Task: estimate the r2SCAN+U+rVV10 result for CuGeSiO5 [Pnma].
Answer: unit-cell volume (32 atoms) 382.1 Å³ and volume per atom 11.94 Å³

Task: estimate the r2SCAN meta-GGA result for Mg6Pd5HfBr36 [C2].
Answer: volume of the conventional unit cell 2868 Å³ and number of formula units Z 2

Q: What does HSE06 hybrid DFT give for RbKAgP [P21/m]?
A: The unit-cell volume (8 atoms) is 242.3 Å³ and the volume per atom is 30.29 Å³.

Task: estimate the AM05 result for LaVO4 [I41/a].
Answer: volume of the conventional unit cell 319.6 Å³ and number of atoms in the cell 24

Q: What does DFT (PBEsol) give for Sc6NiPd2Zn3 [Cmmm]?
A: The unit cell volume is 416.1 Å³, the number of formula units Z is 2 and the volume per atom is 17.34 Å³.

Task: estimate the rev-vdW-DF2 result for LaAgAl3 [I4mm].
Answer: unit-cell volume 209.7 Å³ and number of atoms in the cell 10

Q: What does DFT (PBEsol) give for Rh3Te4 [C2/m]?
A: The unit-cell volume (Z = 2) is 303.6 Å³.

Task: estimate the DFT (PBE) result for Ru11Ni [P-6m2].
Answer: cell volume 162.8 Å³ and number of formula units Z 1

Task: estimate the BLYP result for AlNbO4 [F-43m].
Answer: conventional cell volume (Z = 4) 596.2 Å³

Q: What does r2SCAN meta-GGA give for IrRhIn2 [Fm-3m]?
A: The unit cell volume (16 atoms) is 265.9 Å³ and the volume per atom is 16.62 Å³.

Q: What does r2SCAN meta-GGA give for Ti3O5 (trititanium pentoxide) [C2/m]?
A: The unit-cell volume (32 atoms) is 346.2 Å³ and the volume per atom is 10.82 Å³.

Task: estimate the DFT (PBEsol) result for TiNbAl6 [C2/m].
Answer: volume of the conventional unit cell (16 atoms) 249.9 Å³ and volume per atom 15.62 Å³

Task: estimate the PET-OMat-S (machine-learned potential) result for Hg3SeTe2 [P3m1].
Answer: unit cell volume 209.3 Å³ and number of formula units Z 1

Task: estimate the r2SCAN meta-GGA result for HfZr2TiO8 [P2].
Answer: unit cell volume (12 atoms) 162.0 Å³

Task: estimate the r2SCAN meta-GGA result for beta-tin tungstate.
Answer: unit cell volume (24 atoms) 398.9 Å³ and volume per atom 16.62 Å³

Q: What does PET-MAD-S 1.6 (machine-learned potential) give for LiNbO3-type zinc metatitanate?
A: The unit cell volume (hexagonal axes, Z = 6) is 307.7 Å³ and the volume per atom is 10.26 Å³.